Computed values

Formula; Symmetry; Method; Result
Fm-3m Ir(110) on Pm-3m HoMg(110), fit 2; -; r2SCAN+rVV10; "work of separation 5.13 J/m²; shortest distance across 2.66 Å; contact potential 1.37 eV"
AgBO2; C2/c; BLYP+D3(BJ); calculated band gap 1.7 eV